formula & symmetry & theory & lowest optical phonon at the zone centre (negative if imaginary) [cm⁻¹] \\
\hline
orthorhombic Si1 V5 & #65 & PET-MAD-S 1.6 (machine-learned potential) & 158.1 \\
Ta2WZrC4 & Cmmm & MACE-MPA-0 (machine-learned potential) & 60.05 \\